Crystal	Space group	Case	Method	Remark	Result	experimental value
(111)-oriented Ba$_2$CaReO$_6$ surface	P-1, triclinic	top layer Ca, then Ba and, on the other side, top layer Ba, then 3 O	r²SCAN	-	avg. surface energy γ$_s$ 1.10 J/m²; mean tensile surface stress averaged over in-plane directions 1.3 N/m	-
Y$_9$Mg$_5$Pt$_4$	P4/mmm, tetragonal	-	r²SCAN	-	4d-projected electron count per Y site in the occupied bands 2.2; normalized first moment of the occupied Y 4d projected density of states about E$_F$ -1.88 eV; 5d-projected electron count per Pt site in the occupied bands 9.0; normalized first moment of the occupied Pt 5d projected density of states about E$_F$ -3.63 eV	-
α-stannous tungstate	-	-	r2SCANh	-	E$_{form}$ -2.0 eV per atom	SnWO4 (phase not stated): formation enthalpy = -1163 kJ/mol (298 K)
Pd(111) on top of TaN-terminated Ta$_2$N(10−11) (ε-Fe2N structure)	-	-	r2SCAN+rVV10	-	separation between the metal and substrate slabs 1.88 Å	-
Nb$_3$Al$_2$C	P4$_1$32, cubic	-	r²SCAN	-	Drude plasma energy ħΩ_p 2.11 eV; √⟨v_F²⟩ 2.98 ×10⁵ m/s; ρ$_0$ × λ 34.8 ×10⁻¹⁶ Ω m²	-
CsBr4Cl	I41/amd	-	r2SCAN+rVV10 shifted to the HSE06 gap	-	refractive index for 589 nm light polarised normal to the c axis 4.60; refractive index at 589 nm for light polarized along c 1.64	-
Fe7Sb10O18Br8	P-1	-	r2SCAN+U+rVV10	-	2p-projected electron count per O site in the occupied bands 5.1; occupied O 2p band center relative to the valence band maximum -4.12 eV; 4p-projected electron count per Br site in the occupied bands 5.6; occupied Br 4p band center relative to the valence band maximum -2.43 eV	-
Cs$_2$C$_9$	P6/mmm, hexagonal	-	HSE06	-	calculated band gap 0.0 eV	-
Ba$_3$YSe$_4$	Cmmm, orthorhombic	-	r2SCAN+rVV10	-	volume-normalised absorption cross-section of a small spherical particle in water over 400–700 nm 1.1 μm²/μm³; volume-normalised absorption cross-section of a small spherical particle in water over 700–1350 nm 21 μm²/μm³	-
beta1-Cu$_3$Al	Fm-3m, cubic	dilute-limit Sc incorporation	r²SCAN	it replaces Al	dissolution enthalpy under solute-saturated conditions 1.01 eV; volume change 7.1 Å³ per solute atom	-
MgCdSi$_2$As$_4$	I-4, tetragonal	indium substituting for cadmium (InCd), in the growth limit that most favours this defect	r2SCAN with HSE06 band edges	-	formation energy with the Fermi level at midgap 0.37 eV	-
Na3CeI4Br2	C2, monoclinic	-	r2SCAN+U shifted to the HSE06 gap	-	photon energy at which the direct absorption coefficient reaches 1 μm⁻¹ 5.02 eV; calculated absorption onset relative to the band gap 0.74 eV; photon energy at which the direct absorption coefficient reaches 10 μm⁻¹ 6.05 eV; optical absorption coefficient for vertical transitions at a wavelength of 589 nm 0.00 per μm; ideal PCE at 0.5 μm absorber thickness (direct transitions only) 0.0 %	-
NbRuS$_4$	P-1, triclinic	-	r2SCAN+rVV10	-	volume per atom 19 Å³/atom	-
Ga$_3$AlSe$_4$	P6$_3$mc, hexagonal	-	r2SCAN+rVV10 and r2SCAN	-	mean polar LO phonon energy 33 meV	-
Li$_3$Ni$_2$SbO$_6$	C2/m, monoclinic	-	r2SCAN+U	-	3d-projected electron count per Ni site in the occupied bands 8.2; occupied Ni 3d band center relative to the valence band maximum -2.43 eV; 5s-projected electron count per Sb site in the occupied bands 0.7; occupied Sb 5s band center relative to the valence band maximum -8.03 eV; 5p-projected electron count per Sb site in the occupied bands 1.1; occupied Sb 5p band center relative to the valence band maximum -5.02 eV	-
Sr3Al3TaSi2O14	P321	-	r2SCANh	-	E$_{form}$ -3.3 eV per atom	-
americium oxybromide (AmOBr)	-	two-dimensional crystal	HSE06	doubtful	calculated band gap 2.3 eV	-
CaNi$_2$GeSb	I4mm, tetragonal	-	r2SCAN+DMFT at 600 K with a fixed double counting, paramagnetic	-	paramagnetic DMFT band gap 0.0 eV; DFT+DMFT mass enhancement factor 1.24; DMFT-calculated electronic heat capacity coefficient per f.u. 8.2 mJ/(mol K²); maximum DMFT instantaneous local moment √⟨m_z²⟩ 0.95 μ_B; largest persistent on-site moment along one axis in the paramagnetic DMFT solution 0.07 μ_B	-
Li$_2$VP$_2$O$_7$	P-1, triclinic	-	r2SCAN+U	-	energy above hull (E$_{hull}$) 36 meV atom⁻¹; crystallographic density D$_x$ 3.01 g/cm³	-
Ag$_2$Nb$_2$(P$_2$O$_7$)$_3$	P6$_3$/m, hexagonal	-	r²SCAN	-	r2SCAN gap without SOC 1.39 eV	-
LaCuTe2	P21/c	-	r2SCAN+rVV10	-	E$_{form}$ -1.2 eV per atom	-
MnHfSe$_3$	Ama2, orthorhombic	-	r2SCAN+rVV10	-	maximum sphere-projected spin moment 4.23 μ_B; energy change from the most favourable altermagnetic order to the most favourable competing order -4.4 meV per magnetic atom	-
Sc$_2$CuAu	Fm-3m, cubic	-	r²SCAN	-	mean Bader charge on scandium atoms 1.59 e; mean Bader charge on copper atoms -1.11 e; mean Bader charge on gold atoms -2.08 e	-
(20-1)-oriented Y$_2$MoCrSi$_2$C surface	Cm, monoclinic	top layer Cr, then Si and, on the other side, top layer Y, then C	r²SCAN	-	avg. surface energy γ$_s$ 2.23 J/m²; mean tensile surface stress averaged over in-plane directions 0.3 N/m	-
α-tin monoselenide	Pnma, orthorhombic	missing selenium atom (VSe), in the growth limit that most favours this defect	r2SCAN+rVV10 with HSE06 band edges	further charges may be stable	charge-state +2 formation energy (E$_F$ at the VB maximum) 0.36 eV; charge-state +1 formation energy (E$_F$ at the VB maximum) 1.19 eV; charge-state 0 formation energy (E$_F$ at the VB maximum) 1.51 eV	-
MgScInI$_6$	P312, trigonal	-	r2SCAN+rVV10	-	conduction-band effective mass 2.90 mₑ	-
alpha-gallium(III) nitride	-	vacancy–carbon defect pair (VN–CGa)	HSE06	C_Ga–v_N can rearrange into a lower defect	complex binding energy for C$_{Ga}^{•}$ + V$_{N}^{•••}$ → (C$_{Ga}$-V$_{N}$)$^{••••}$ (positive if bound) 1.16 eV; complex binding energy for C$_{Ga}^{•}$ + V$_{N}^{•}$ → (C$_{Ga}$-V$_{N}$)$^{••}$ (positive if bound) 1.06 eV; complex binding energy for C$_{Ga}^{•}$ + V$_{N}^{×}$ → (C$_{Ga}$-V$_{N}$)$^{•}$ (positive if bound) 1.83 eV; complex binding energy for C$_{Ga}^{•}$ + V$_{N}$′ → (C$_{Ga}$-V$_{N}$)$^{×}$ (positive if bound) 1.84 eV	-
LiYAs$_2$O$_7$	C2, monoclinic	-	r²SCAN	-	volume per atom 14 Å³/atom	-
BaNiSi$_3$	I4mm, tetragonal	-	r²SCAN	-	wavelength at the reflectance minimum 610 nm; reflectivity at the dip wavelength 46 %	-
AgScPbO4	I-4	-	MS1	-	conduction-band effective mass 0.67 mₑ	-
RuAl on an InP(110) substrate	-	-	r2SCAN with HSE06 band edges	this method failed a lab check: a barrier's change between two contacts on one III–V crystal; this method failed a lab check: a barrier's change between two nitrides or other such compounds on Si or Ge	electron barrier height 0.43 eV; hole barrier height 0.91 eV	-
low-pressure magnesium boron nitride	-	lithium substituting for magnesium (LiMg), crystallographic site 4f, x/a = 1/3, y/b = 2/3, z/c = 0.12	r2SCAN with HSE06 band edges	further charges may be stable	no. of unpaired electrons for defect charge 0 1; no. of unpaired electrons for defect charge -1 0.00	-